Simulation summary

* wurtzite AlN, carbon substituting for nitrogen complexed with a nitrogen vacancy: HSE06 (remark: shallow levels aren't counted) highest stable charge 3 e, lowest stable charge -2 e
* ZB GaAs, gallium vacancy complexed with a hydrogen interstitial defect: HSE06 (remark: v_Ga–H_i can rearrange into a lower defect; shallow levels aren't counted) highest stable charge 0 e, lowest stable charge -2 e
* rutile SnO2 in P42/mnm, Zn on Sn's site next to Zn on Sn's site: HSE06 (remark: the host may rearrange around Zn_Sn–Zn_Sn(+2); shallow levels aren't counted) highest stable charge 2 e
* 4H-SiC, beryllium substituting for silicon complexed with a fluorine interstitial defect: HSE06 (remark: the host may rearrange around Be_Si–F_i(+1); Be_Si–F_i can rearrange into a lower defect; shallow levels aren't counted) highest stable charge 1 e
* monoclinic HfO2 in P21/c, interstitial F: HSE06 (remark: F_i(+1) can rearrange into a lower defect; F_i can rearrange into a lower defect; shallow levels aren't counted) highest stable charge 1 e
* α-quartz GeO2 in P3121, Hf on Ge's site next to a vacancy of O: HSE06 (remark: shallow levels aren't counted) highest stable charge 2 e, lowest stable charge 0 e
* diamond-cubic Ge in Fd3̄m, no. 227, vacancy complexed with an oxygen interstitial defect: HSE06 (remark: shallow levels aren't counted) highest stable charge 0 e, lowest stable charge -2 e
* beta-Si₃N₄ in P6₃/m, no. 176, boron substituting for silicon complexed with a silicon-on-nitrogen antisite defect: HSE06 (remark: B_Si–Si_N can rearrange into a lower defect; shallow levels aren't counted) highest stable charge 2 e
* ZrSiO₄ in I4₁/amd, no. 141, aluminum substituting for silicon complexed with aluminum substituting for silicon: HSE06 (remark: Al_Si–Al_Si(+2) can rearrange into a lower defect; the host may rearrange around Al_Si–Al_Si(+2); shallow levels aren't counted) highest stable charge 2 e
* alpha-Al2O3 in R-3c, Mg on Al's site next to Y on Al's site: HSE06 (remark: shallow levels aren't counted) highest stable charge 2 e, lowest stable charge -1 e
* zinc-blende InP in F4̄3m, no. 216, cadmium substituting for indium complexed with zinc substituting for indium: HSE06 (remark: the host may rearrange around Cd_In–Zn_In(0); shallow levels aren't counted) highest stable charge 0 e
* beta-Ga₂O₃, carbon substituting for oxygen complexed with nitrogen substituting for oxygen: HSE06 (remark: C_O–N_O(+4) may not be converged; the host may rearrange around C_O–N_O(+4); shallow levels aren't counted) highest stable charge 4 e